BaO (space group P63/mmc) | DFT-HSE06 | calculated direct band gap: 3.509 eV [expt.: BaO (NaCl type, Fm-3m): smallest direct gap 3.98 eV (single crystal, 2 K, direct gap at X point)]
orthorhombic BaLa2O4 (space group Pnma), (100)-oriented surface | DFT-r2SCAN | γ_surf: 0.79 J/m²
Fe2CoIr5 (space group I4/mmm) | DFT-r2SCAN | net spin moment: 0.00 μB per atom
monoclinic PbSnGe2Se4 (space group Pm), hydrogen at an interstitial site | r2SCAN+rVV10, against HSE06's band edges | defect formation energy of interstitial hydrogen in the +1 charge state for EF at the top of the valence band: 0.65 eV